Calculated properties

- ordered Rb0.5K0.5AuSe0.5S0.5 in Amm2, #38: PBEsol unit cell volume (12 atoms) 354.0 Å³
- GaIn5P5Sb in P3m1, #156: PBEsol unit cell volume (12 atoms) 310.8 Å³, volume per atom 25.90 Å³
- Pb2GeSi5 in Cmm2: PET-OMat-S (machine-learned potential) unit cell volume 407.4 Å³, number of formula units Z 2, volume per atom 25.46 Å³
- ordered Sn0.25Si0.75 in Cmcm, #63: r2SCAN unit cell volume 374.5 Å³, number of atoms in the cell 16